triclinic C30H36Br2N2O4 [P-1] by HSE06+D3(BJ) -> computed energy band gap 2.62 eV
monoclinic Au-Zn-Ga compound Au2ZnGa [C2/c] by r2SCAN -> lightness in the CIE L*a*b* color space 91, color coordinate a* 0.00, color parameter b* 1, C* (CIELAB color) 1
CrPd6Cu [P4/mmm] by r2SCAN -> electronic density of states at the Fermi level N(EF) 1.24 per eV per atom
Ag3SO4F [P-43m], -3.6% biaxial strain in the (001) plane by HSE06 -> volume per atom 14.1 Å^3/atom
orthorhombic scandium gold nitride (Sc7Au3N2) [Cmmm] by r2SCAN -> ⟨V_Bader⟩(Sc) 11.0 Å^3, ⟨V_Bader⟩(Au) 33.5 Å^3, ⟨V_Bader⟩(N) 13.7 Å^3
rhombohedral Sr-La-Pd compound SrLa2Pd9 [R-3m], pressure: 4 GPa by r2SCAN -> mean density of states in a window of roughly ±0.4 eV centred on EF 0.496 states/eV per atom
monoclinic sodium cerium oxide (Na5CeO4) [C2/m] by r2SCAN+U -> ⟨q_Bader⟩(Na) 0.70 e, ⟨q_Bader⟩(Ce) 2.25 e, ⟨q_Bader⟩(O) -1.44 e
Sc4TiPd5 [P4/mmm] by r2SCAN -> electronic density of states at the Fermi level N(EF) 0.76 per eV per atom
tetragonal silver cadmium oxide (Ag2CdO4) [I41/a] by PBEsol -> computed lowest direct band-gap energy E_dir 0.949 eV
monoclinic As2S3(010) on a cuprite Cu2O(110) substrate by r2SCAN+rVV10 -> shortest distance across the interface 2.13 angstrom, interface dipole Δ -0.11 eV
Cu3Au(111) on BaF2(110) (fluorite structure) by r2SCAN+rVV10 (remark: this method failed a lab check: a work of adhesion's change between two substrates) -> separation work 0.45 J/m^2, work of adhesion (capped at twice the metal surface energy) 0.45 J/m^2, Young contact angle θY 136 °
tetragonal barium gold aluminum germanide (Ba2Au4AlGe3) [P-4m2] by r2SCAN -> formation energy -0.56 eV atom⁻¹
thallium substituted for germanium or silicon at the interface of Si0.75Ge0.25 grown on Si(110), 1.19×10¹⁴/cm² by HSE06 (remark: the alloy is an ordered stand-in) -> site energy w.r.t. the main interface site (substitutional, bulk-like Si) 0.12 eV, relative energy E_rel at the silicon site in the 1st atomic plane of Si0.75Ge0.25 (main interface site taken as zero) 0.00 eV, energy difference ΔE (Si site in the 2nd Si0.75Ge0.25 atomic plane minus main interfacial site) 0.00 eV, energy at the Si site in bulk Si0.75Ge0.25 relative to the main interface site -0.03 eV
cubic RuTeSe [P213] by an optimally tuned hybrid (PBE-based) -> short-range HFX fraction αSR (tuned) 4.9 %, spread of the Wannier function used for tuning 2.16 Å²
orthorhombic KMgAsO4·6H2O [Pmn21], free carriers (electrons) by HSE06+SOC -> S (900 K, doping 1e+18 cm⁻³) -553 uV/K, S (900 K, doping 1e+19 cm⁻³) -356 uV/K, S (900 K, doping 1e+20 cm⁻³) -172 uV/K
tetragonal Ni-Ir-Zn compound NiIr2Zn5 [I4/mmm] by r2SCAN -> saturation magnetization 0.026 T, Fermi-level spin polarization -5 %